We ran rev-vdW-DF2 on Ru₄NbTaTi₂ in P4/mmm and found that its volume of the unit cell is 120.6 Å³ and its number of formula units Z is 1.

We ran r2SCAN+rVV10 on Sb2CuTe4 in P3m1 and found that its unit cell volume is 210.6 Å³, its number of formula units Z is 1 and its volume per atom is 30.09 Å³.

We ran LDA on BiSbSTe₂ in R3m and found that its unit cell volume (hexagonal axes, Z = 3) is 430.0 Å³.

We ran rev-vdW-DF2 on SnCoAu₂ in F4̄3m and found that its unit cell volume is 272.4 Å³, its number of atoms in the cell is 16 and its volume per atom is 17.03 Å³.

We ran PET-OMat-S (machine-learned potential) on berlinite (AlPO4) in P3221 and found that its unit cell volume (Z = 3) is 246.6 Å³.

When Tl2S3 in Cmc21 is calculated with r2SCAN+rVV10, the unit cell volume is 520.4 Å³, the number of atoms in the cell is 20 and the volume per atom is 26.02 Å³.

When Ti6InSn in P-6m2 is calculated with LDA, the unit cell volume (8 atoms) is 135.1 Å³.

We ran PET-OMAD-S (machine-learned potential) on In (indium metal) in Fm3̄m and found that its unit cell volume is 102.4 Å³, its number of atoms in the cell is 4 and its volume per atom is 25.59 Å³.

We ran HSE06 on PbTl₄O₃ in P3m1 and found that its conventional cell volume is 188.6 Å³ and its number of atoms in the cell is 8.

We ran PET-OMat-S+D3(BJ) (machine-learned potential) on Sn2Pt2S7Se in Cm and found that its volume of the conventional unit cell is 501.1 Å³, its number of formula units Z is 2 and its volume per atom is 20.88 Å³.

When MoWSi₂ in Imm2 is calculated with HISS, the conventional cell volume is 115.4 Å³ and the number of formula units Z is 2.

When TiTl₂O₃ in Cmc2₁ is calculated with HSEsol, the unit-cell volume is 403.9 Å³, the number of atoms in the cell is 24 and the volume per atom is 16.83 Å³.

We ran r2SCAN+rVV10 on Cu₂Ni₃Co in P3̄m1 and found that its unit-cell volume (12 atoms) is 129.2 Å³.

We ran HISS on Fe₄PtMn in Cmmm and found that its volume of the unit cell (12 atoms) is 167.6 Å³.

We ran Stillinger-Weber (force field) on ZnSe (zinc(II) selenide) in P4₂/mnm and found that its unit cell volume is 201.5 Å³ and its number of formula units Z is 4.

We ran PBEsol on rutile NiF2 in P42/mnm and found that its cell volume V is 65.43 Å³, its number of atoms in the cell is 6 and its volume per atom is 10.90 Å³.

When beta-SnSe in Cmcm is calculated with r2SCAN+rVV10, the cell volume (Z = 4) is 211.7 Å³ and the volume per atom is 26.46 Å³.

We ran r²SCAN on Y5Ru19P12 in P-62m and found that its cell volume V is 532.1 Å³, its number of atoms in the cell is 36 and its volume per atom is 14.78 Å³.

We ran r²SCAN on TlCs₂F₅ in P4/mmm and found that its volume of the unit cell (Z = 1) is 194.8 Å³.

We ran PET-OMAD-S (machine-learned potential) on Au₂RbPSe₄ in I222 and found that its conventional cell volume (16 atoms) is 445.0 Å³.

When SiGe in P3m1 is calculated with Tersoff (force field), the cell volume V is 212.7 Å³ and the number of atoms in the cell is 10.

When TaBaS₃ in P6₃/mmc is calculated with r2SCAN+rVV10, the cell volume (10 atoms) is 231.9 Å³.

When PtTiGeSi in P4mm is calculated with LDA, the unit cell volume (4 atoms) is 59.26 Å³.

We ran SevenNet-l3i5 (machine-learned potential) on TaNb2Rh3 in P4/mmm and found that its volume of the conventional unit cell (Z = 1) is 96.54 Å³ and its volume per atom is 16.09 Å³.